Calculated properties

Crystal & Space group & Functional & Result \\
\hline
face-centered cubic Pd & - & r²SCAN+rVV10 & cell volume V 59.28 Å³; number of atoms in the cell 4; volume per atom 14.82 Å³ \\
AlNi$_2$Mg & P6$_3$/mmc, hexagonal & HSE06 hybrid DFT & cell volume V (8 atoms) 110.8 Å³; volume per atom 13.85 Å³ \\
Zn$_5$Rh$_6$Zr & Cmmm, orthorhombic & r2SCAN meta-GGA & cell volume V (Z = 2) 334.8 Å³; volume per atom 13.95 Å³ \\
ZrHfBa$_2$S$_3$O$_3$ & Cmmm, orthorhombic & SevenNet-0 (machine-learned potential) & cell volume V 407.9 Å³; number of atoms in the cell 20 \\
Cu$_2$Y$_2$Li & P4/mbm, tetragonal & r²SCAN+rVV10 & cell volume V 210.7 Å³; number of atoms in the cell 10; volume per atom 21.07 Å³ \\
Pd$_{14}$NiCr & Amm2, orthorhombic & r2SCAN meta-GGA & cell volume V 471.4 Å³; number of atoms in the cell 32 \\
Pd$_4$As & P$\bar{4}$2$_1$c, tetragonal & GGA-PBEsol & cell volume V 150.9 Å³; number of formula units Z 2; volume per atom 15.09 Å³ \\
Ga$_2$BP$_3$ & Imm2, orthorhombic & PET-MAD-S 1.6 (machine-learned potential) & cell volume V 203.7 Å³; number of formula units Z 2 \\
Ni$_3$VSe$_4$ & Imm2, orthorhombic & GGA-PBEsol & cell volume V 588.4 Å³; number of atoms in the cell 32 \\
Al$_3$Ge & P6$_3$/mmc, hexagonal & r2SCAN meta-GGA & cell volume V 132.9 Å³; number of atoms in the cell 8 \\
Al$_5$Ga$_2$As$_4$Sb$_3$ & R3m, rhombohedral & GGA-PBEsol & cell volume V (hexagonal axes, Z = 3) 1066 Å³ \\
Tl6NbAsSe8 & P-43m & PET-OMat-S (machine-learned potential) & cell volume V (16 atoms) 520.6 Å³ \\